- BaZn2AlSn (I4mm): r2SCAN meta-GGA Ba 5d PDOS at E_F (states/eV/Ba atom) 0.35, Zn 3d PDOS at E_F (states/eV/Zn atom) 0.012, Al 3p PDOS at E_F (states/eV/Al atom) 0.47, Sn 5s PDOS at E_F (states/eV/Sn atom) 0.026, Sn 5p PDOS at E_F (states/eV/Sn atom) 0.51
- La6FeCu2 (P21/c): r2SCAN meta-GGA La 5d PDOS at E_F (states/eV/La atom) 1.07, La 4f PDOS at E_F (states/eV/La atom) 0.11, Fe 3d PDOS at E_F (states/eV/Fe atom) 0.65, Cu 3d PDOS at E_F (states/eV/Cu atom) 0.063
- Nb₂VFe (P4/mmm): r2SCAN meta-GGA Nb 4d PDOS at E_F (states/eV/Nb atom) 0.54, V 3d PDOS at E_F (states/eV/V atom) 1.02, Fe 3d PDOS at E_F (states/eV/Fe atom) 0.55
- SrPd₃Zn₂ (P6/mmm): r2SCAN meta-GGA Sr 4d PDOS at E_F (states/eV/Sr atom) 0.30, Pd 4d PDOS at E_F (states/eV/Pd atom) 0.11, Zn 3d PDOS at E_F (states/eV/Zn atom) 0.007
- LaAu2Sn2 (I4/mmm): r2SCAN meta-GGA La 5d PDOS at E_F (states/eV/La atom) 0.41, La 4f PDOS at E_F (states/eV/La atom) 0.086, Au 5d PDOS at E_F (states/eV/Au atom) 0.074, Sn 5s PDOS at E_F (states/eV/Sn atom) 0.068, Sn 5p PDOS at E_F (states/eV/Sn atom) 0.29
- ZrAg₃ (Pmmn): r2SCAN meta-GGA Zr 4d PDOS at E_F (states/eV/Zr atom) 1.76, Ag 4d PDOS at E_F (states/eV/Ag atom) 0.073
- CaAuBi2 (P4/nmm): r2SCAN+rVV10 Ca 3d PDOS at E_F (states/eV/Ca atom) 0.27, Au 5d PDOS at E_F (states/eV/Au atom) 0.11, Bi 6s PDOS at E_F (states/eV/Bi atom) 0.023, Bi 6p PDOS at E_F (states/eV/Bi atom) 0.59
- SrRhPdP₂ (I-4m2): r2SCAN meta-GGA Sr 4d PDOS at E_F (states/eV/Sr atom) 0.34, Rh 4d PDOS at E_F (states/eV/Rh atom) 1.25, Pd 4d PDOS at E_F (states/eV/Pd atom) 0.52, P 3p PDOS at E_F (states/eV/P atom) 0.36
- Y₂NiGe₆ (Cmmm): r2SCAN meta-GGA Y 4d PDOS at E_F (states/eV/Y atom) 0.43, Ni 3d PDOS at E_F (states/eV/Ni atom) 0.28, Ge 4s PDOS at E_F (states/eV/Ge atom) 0.028, Ge 4p PDOS at E_F (states/eV/Ge atom) 0.23
- La₅Cu₂ (C2/c): r2SCAN meta-GGA La 5d PDOS at E_F (states/eV/La atom) 1.06, La 4f PDOS at E_F (states/eV/La atom) 0.11, Cu 3d PDOS at E_F (states/eV/Cu atom) 0.090
- LaY₂Al₃ (P4/mmm): r2SCAN meta-GGA La 5d PDOS at E_F (states/eV/La atom) 0.45, La 4f PDOS at E_F (states/eV/La atom) 0.12, Y 4d PDOS at E_F (states/eV/Y atom) 0.38, Al 3p PDOS at E_F (states/eV/Al atom) 0.21
- ScTiNi₄ (F-43m): r2SCAN meta-GGA Sc 3d PDOS at E_F (states/eV/Sc atom) 0.59, Ti 3d PDOS at E_F (states/eV/Ti atom) 1.04, Ni 3d PDOS at E_F (states/eV/Ni atom) 0.58